At the r2SCAN + spin-orbit coupling level, electrons in Ag3NSeO3 (space group R3c) (remark: The undoped crystal's own electrons and holes change the coefficient by 10 μV/K or more up to 10¹⁸ per cm³ at 900 K, and the second set's often at heavier doping and lower temperature too. Those values hang on the gap, and on giving electrons and holes the same relaxation time. r2SCAN usually makes a gap too narrow. HSE06 gives these bands a gap of 1.84 eV) shows a Seebeck coefficient at 300 K (doping 1e+18 per cm³) of -397 μV/K, a Seebeck coefficient at 300 K (doping 1e+19 per cm³) of -207 μV/K and a Seebeck coefficient at 300 K (doping 1e+20 per cm³) of -66 μV/K.
At the r2SCAN + spin-orbit coupling level, electrons in Rb2(N3)I (space group P4/mbm) shows a Seebeck coefficient at 300 K (doping 1e+18 per cm³) of -480 μV/K, a Seebeck coefficient at 300 K (doping 1e+19 per cm³) of -285 μV/K, a Seebeck coefficient at 300 K (doping 1e+20 per cm³) of -121 μV/K and a Seebeck coefficient at 300 K (doping 1e+21 per cm³) of -37 μV/K.
According to r2SCAN + spin-orbit coupling, holes in ThPtSn (space group F-43m) (remark: The undoped crystal's own electrons and holes change the coefficient by 10 μV/K or more up to 10¹⁸ per cm³ at 600 K and up to 10¹⁹ at 900 K, and the second set's often at heavier doping and lower temperature too. Those values hang on the gap, and on giving electrons and holes the same relaxation time. HSE06 gives these bands a gap of 0.95 eV) has a Seebeck coefficient at 300 K (doping 1e+18 per cm³) of 571 μV/K, a Seebeck coefficient at 300 K (doping 1e+19 per cm³) of 374 μV/K, a Seebeck coefficient at 300 K (doping 1e+20 per cm³) of 188 μV/K and a Seebeck coefficient at 300 K (doping 1e+21 per cm³) of 59 μV/K.
At the r2SCAN + spin-orbit coupling level, electron carriers in Zn$_{2}$NBr (space group Pna2$_{1}$) shows a Seebeck coefficient at 300 K (doping 1e+18 per cm³) of -310 μV/K, a Seebeck coefficient at 300 K (doping 1e+19 per cm³) of -133 μV/K and a Seebeck coefficient at 300 K (doping 1e+20 per cm³) of -35 μV/K.
At the r2SCAN + spin-orbit coupling level, valence-band holes in Sr$_{2}$LaNbO$_{6}$ (space group P2$_{1}$/c) (remark: The holes are so heavy that they may hop rather than move in bands, which the calculation assumes) shows a Seebeck coefficient at 300 K (doping 1e+18 per cm³) of 777 μV/K, a Seebeck coefficient at 300 K (doping 1e+19 per cm³) of 579 μV/K, a Seebeck coefficient at 300 K (doping 1e+20 per cm³) of 381 μV/K and a Seebeck coefficient at 300 K (doping 1e+21 per cm³) of 184 μV/K.
According to HSE06 + spin-orbit coupling, electron carriers in celestite (strontium sulphate) has a Seebeck coefficient at 300 K (doping 1e+18 per cm³) of -399 μV/K, a Seebeck coefficient at 300 K (doping 1e+19 per cm³) of -208 μV/K and a Seebeck coefficient at 300 K (doping 1e+20 per cm³) of -66 μV/K.
According to HSE06 + spin-orbit coupling, electron carriers in Ba$_{2}$SeO$_{5}$ (space group I4mm) has a Seebeck coefficient at 300 K (doping 1e+18 per cm³) of -435 μV/K, a Seebeck coefficient at 300 K (doping 1e+19 per cm³) of -242 μV/K, a Seebeck coefficient at 300 K (doping 1e+20 per cm³) of -86 μV/K and a Seebeck coefficient at 300 K (doping 1e+21 per cm³) of -22 μV/K.
At the r2SCAN + spin-orbit coupling level, holes in BaSrTiSe4 (space group P21/m) shows a Seebeck coefficient at 300 K (doping 1e+18 per cm³) of 629 μV/K, a Seebeck coefficient at 300 K (doping 1e+19 per cm³) of 431 μV/K, a Seebeck coefficient at 300 K (doping 1e+20 per cm³) of 234 μV/K and a Seebeck coefficient at 300 K (doping 1e+21 per cm³) of 65 μV/K.
At the r2SCAN + spin-orbit coupling level, valence-band holes in antiperovskite Ca$_{3}$BiN (remark: The undoped crystal's own electrons and holes change the coefficient by 10 μV/K or more up to 10¹⁸ per cm³ at 600 K and up to 10¹⁹ at 900 K, and the second set's often at heavier doping and lower temperature too. Those values hang on the gap, and on giving electrons and holes the same relaxation time. r2SCAN usually makes a gap too narrow. HSE06 gives these bands a gap of 0.63 eV) shows a Seebeck coefficient at 300 K (doping 1e+18 per cm³) of 305 μV/K, a Seebeck coefficient at 300 K (doping 1e+19 per cm³) of 132 μV/K and a Seebeck coefficient at 300 K (doping 1e+20 per cm³) of 41 μV/K.
According to HSE06 + spin-orbit coupling, valence-band holes in AgInTeS (space group Cc) has a Seebeck coefficient at 300 K (doping 1e+18 per cm³) of 412 μV/K, a Seebeck coefficient at 300 K (doping 1e+19 per cm³) of 229 μV/K, a Seebeck coefficient at 300 K (doping 1e+20 per cm³) of 114 μV/K and a Seebeck coefficient at 300 K (doping 1e+21 per cm³) of 57 μV/K.
According to r2SCAN + spin-orbit coupling, electron carriers in SrThBr$_{6}$ (space group Pmma) (remark: The electrons are so heavy that they may hop rather than move in bands, which the calculation assumes) has a Seebeck coefficient at 300 K (doping 1e+18 per cm³) of -721 μV/K, a Seebeck coefficient at 300 K (doping 1e+19 per cm³) of -522 μV/K, a Seebeck coefficient at 300 K (doping 1e+20 per cm³) of -325 μV/K and a Seebeck coefficient at 300 K (doping 1e+21 per cm³) of -132 μV/K.
At the HSE06 + spin-orbit coupling level, electrons in Mg2HgCdSe4 (space group I-42m) shows a Seebeck coefficient at 300 K (doping 1e+18 per cm³) of -258 μV/K, a Seebeck coefficient at 300 K (doping 1e+19 per cm³) of -96 μV/K and a Seebeck coefficient at 300 K (doping 1e+20 per cm³) of -25 μV/K.
According to HSE06 + spin-orbit coupling, holes in BaBiO2Cl (space group Cmcm) has a Seebeck coefficient at 300 K (doping 1e+18 per cm³) of 675 μV/K, a Seebeck coefficient at 300 K (doping 1e+19 per cm³) of 477 μV/K, a Seebeck coefficient at 300 K (doping 1e+20 per cm³) of 278 μV/K and a Seebeck coefficient at 300 K (doping 1e+21 per cm³) of 85 μV/K.
At the HSE06 + spin-orbit coupling level, electron carriers in Sr$_{3}$SnSe$_{4}$ (space group P4/mmm) shows a Seebeck coefficient at 300 K (doping 1e+18 per cm³) of -417 μV/K, a Seebeck coefficient at 300 K (doping 1e+19 per cm³) of -221 μV/K and a Seebeck coefficient at 300 K (doping 1e+20 per cm³) of -55 μV/K.
According to r2SCAN + spin-orbit coupling, valence-band holes in CuInZrSe$_{2}$S (space group Cmcm) (remark: The undoped crystal's own electrons and holes change the coefficient by 10 μV/K or more up to 10¹⁸ per cm³ at 600 K and up to 10¹⁹ at 900 K, and the second set's often at heavier doping and lower temperature too. Those values hang on the gap, and on giving electrons and holes the same relaxation time. r2SCAN usually makes a gap too narrow. HSE06 gives these bands a gap of 0.79 eV) has a Seebeck coefficient at 300 K (doping 1e+18 per cm³) of 353 μV/K, a Seebeck coefficient at 300 K (doping 1e+19 per cm³) of 185 μV/K, a Seebeck coefficient at 300 K (doping 1e+20 per cm³) of 98 μV/K and a Seebeck coefficient at 300 K (doping 1e+21 per cm³) of 40 μV/K.
According to r2SCAN + spin-orbit coupling, valence-band holes in ordered SrSe$_{0.5}$S$_{0.5}$ (space group P4/mmm) has a Seebeck coefficient at 300 K (doping 1e+18 per cm³) of 509 μV/K, a Seebeck coefficient at 300 K (doping 1e+19 per cm³) of 315 μV/K, a Seebeck coefficient at 300 K (doping 1e+20 per cm³) of 141 μV/K and a Seebeck coefficient at 300 K (doping 1e+21 per cm³) of 50 μV/K.